Computed values

Formula	Symmetry	Method	Adsorption energy of whole NH3 in r2SCAN [eV]
intermetallic ThZrBi(001) slab	I4/mmm, #139	r²SCAN	-0.69